- AcAsS in P21/m: r²SCAN+rVV10 unit cell volume (6 atoms) 156.1 Å³, volume per atom 26.02 Å³
- AgRu7 in Fm-3m, cubic: MACE-MPA-0 (machine-learned potential) unit cell volume (Z = 4) 455.6 Å³
- MgHfCuZn in F-43m, cubic: PBEsol unit-cell volume 256.9 Å³, number of formula units Z 4, volume per atom 16.06 Å³
- TlSnS2 in R-3m, rhombohedral: r2SCAN volume of the conventional unit cell (hexagonal axes, 12 atoms) 298.1 Å³
- alpha-cristobalite GeO2 in P41212: PET-OMAD-S (machine-learned potential) conventional cell volume 177.8 Å³, number of atoms in the cell 12
- SnCl2F2 in Cmce, orthorhombic: r²SCAN+rVV10 cell volume V (20 atoms) 448.2 Å³, volume per atom 22.41 Å³
- Sc2Ti3Si4 in P2_1/c, monoclinic: r2SCAN volume of the unit cell (Z = 2) 295.7 Å³
- CrFeNi6 in P4/mmm, tetragonal: PBEsol unit cell volume 84.92 Å³, number of atoms in the cell 8, volume per atom 10.62 Å³
- BiVSe4 in Cmmm, orthorhombic: PBEsol unit-cell volume (12 atoms) 309.3 Å³
- Y2NiF8 in C2/m, monoclinic: r²SCAN+U conventional cell volume 285.8 Å³, number of formula units Z 2
- LiIrPd3CdZn2 in Cmme, orthorhombic: r2SCAN cell volume V (32 atoms) 458.6 Å³
- Nb3W4Mo in P4/mmm: optB88-vdW unit cell volume 133.9 Å³, number of atoms in the cell 8, volume per atom 16.74 Å³
- A15 V3Ge in Pm-3n, cubic: PBEsol unit cell volume (Z = 2) 104.1 Å³
- Ca2TeS in P4/mmm, tetragonal: PBEsol unit cell volume 108.4 Å³, number of formula units Z 1
- Ag2CdSiTe4 in I-42m, tetragonal: PBEsol unit cell volume 491.0 Å³, number of formula units Z 2
- NaYF2I2 in R3m, rhombohedral: PBE+D3(BJ) cell volume (hexagonal axes, 18 atoms) 461.4 Å³